Computed values

Calculations on KCuNb2S4 (P3m1, #156) with r2SCAN meta-GGA yield a volume of the conventional unit cell (8 atoms) of 145.7 Å³.
Calculations on Sr4Pt2Pd (R-3m, #166) with SOGGA11 yield a cell volume V (hexagonal axes, 21 atoms) of 642.6 Å³.
Calculations on CaB6 (Pm-3m, #221) with revPBE yield a unit cell volume of 72.59 Å³, a number of formula units Z of 1 and a volume per atom of 10.37 Å³.
With CHGNet 0.3.0 (machine-learned potential), we obtain for Ba2SnPbO6 (Fm-3m, #225) a unit cell volume (40 atoms) of 627.7 Å³ and a volume per atom of 15.69 Å³.
Calculations on Mg2Zn3Si (P63/mmc, #194) with r2SCAN meta-GGA yield a unit cell volume (12 atoms) of 195.1 Å³ and a volume per atom of 16.26 Å³.
With HSE06+D3, we obtain for SrCu2GeS4 (I-42m, #121) a volume of the conventional unit cell of 310.9 Å³, a number of formula units Z of 2 and a volume per atom of 19.43 Å³.
With r2SCAN meta-GGA, we obtain for TiCr2Ir3 (P4/mmm, #123) a volume of the unit cell (Z = 12) of 985.7 Å³ and a volume per atom of 13.69 Å³.
Calculations on BaReO4Cl (Pmn21, #31) with r²SCAN+rVV10 yield a conventional cell volume (14 atoms) of 253.8 Å³ and a volume per atom of 18.13 Å³.
Calculations on NaBiS2 (I41/amd) with MACE-MPA-0 (machine-learned potential) yield a cell volume V (16 atoms) of 384.2 Å³.
With LAK, we obtain for rock-salt YP (Fm-3m, #225) a cell volume of 188.3 Å³ and a number of atoms in the cell of 8.
With r2SCAN meta-GGA, we obtain for Mo2SiO5 (P63/mmc) a unit cell volume (Z = 2) of 170.7 Å³.
Calculations on Cs2PbF6 (P-3m1, #164) with SevenNet-0 (machine-learned potential) yield a unit cell volume (9 atoms) of 194.5 Å³.
Calculations on CdPdF4 (P21/c) with r2SCAN meta-GGA yield a cell volume V (12 atoms) of 158.9 Å³ and a volume per atom of 13.24 Å³.
Calculations on InGaN2 (P3m1) with PET-MAD-S 1.6 (machine-learned potential) yield a volume of the conventional unit cell of 107.5 Å³ and a number of formula units Z of 2.
Calculations on KTiO(AsO4) (Pna21) with revPBE+D3 yield a unit-cell volume (Z = 8) of 940.2 Å³ and a volume per atom of 14.69 Å³.
Calculations on Ba8PdTa16O24(PO3)(PO4)15 (R3, #146) with r2SCAN meta-GGA yield a unit cell volume (hexagonal axes) of 5326 Å³, a number of formula units Z of 3 and a volume per atom of 13.87 Å³.
With HISS+SOC, we obtain for MgSc2HfN4 (P2/m, #10) a unit cell volume (8 atoms) of 89.05 Å³.
With BEEF-vdW, we obtain for ulexite (NaCaB5O6(OH)6·5H2O) a unit cell volume (Z = 2) of 730.4 Å³.
With r²SCAN+rVV10, we obtain for Ni2HfZrS6 (P3m1, #156) a unit cell volume of 380.8 Å³ and a number of atoms in the cell of 20.
With DFT (PBEsol), we obtain for B2 TiRu (Pm-3m, #221) a cell volume V (2 atoms) of 28.25 Å³.
With r2SCAN meta-GGA, we obtain for Cd2SiS4 (I-42m, #121) a unit-cell volume (Z = 2) of 346.8 Å³.
With r2SCAN meta-GGA, we obtain for PdAuRe2N4 (P-6m2, #187) a unit cell volume of 91.36 Å³ and a number of atoms in the cell of 8.
Calculations on HfZrCN (P3m1, #156) with PET-MAD-S 1.6 (machine-learned potential) yield a conventional cell volume (4 atoms) of 49.10 Å³.
Calculations on C13H17NO2S (P-1, #2) with r²SCAN+rVV10 yield a volume of the unit cell of 610.0 Å³ and a number of formula units Z of 2.
With Stillinger-Weber (force field), we obtain for Zn3SSeTe (P3m1, #156) a cell volume V of 143.4 Å³, a number of atoms in the cell of 6 and a volume per atom of 23.90 Å³.
With r2SCAN meta-GGA, we obtain for MnAlB (Cmcm, #63) a unit cell volume (12 atoms) of 126.0 Å³.
With DFT (PBEsol), we obtain for TaNbIr4 (P1) a unit cell volume of 90.70 Å³, a number of formula units Z of 1 and a volume per atom of 15.12 Å³.
Calculations on KCuI2 (I-42d, #122) with DFT (PBEsol) (remark: doubtful: it relaxed to a cell whose proportions differ from the given one's by over 8%) yield a unit cell volume (16 atoms) of 539.8 Å³.
With r2SCAN meta-GGA, we obtain for Ta4CuGa (I422) a unit cell volume of 196.0 Å³, a number of formula units Z of 2 and a volume per atom of 16.33 Å³.
With r2SCAN meta-GGA, we obtain for Ca3BeTiN4 (C2, #5) a conventional cell volume of 469.4 Å³ and a number of formula units Z of 4.
Calculations on K2AuSb (Cmcm, #63) with r2SCAN meta-GGA yield a conventional cell volume (Z = 4) of 545.6 Å³ and a volume per atom of 34.10 Å³.
With r2SCAN meta-GGA, we obtain for Ti3Mo2Ge3C8 (P3m1, #156) a cell volume V of 202.6 Å³, a number of formula units Z of 1 and a volume per atom of 12.66 Å³.